Task: estimate the DFT-r2SCAN result for antifluorite Na2O.
Answer: rms displacement along one axis at 298 K (Na) 0.111 Å and rms displacement along one axis at 298 K (O) 0.096 Å

Q: What does HSE06+D3 give for AgRuO(PO4) in No. 52?
A: The theoretical band gap is 1.56 eV.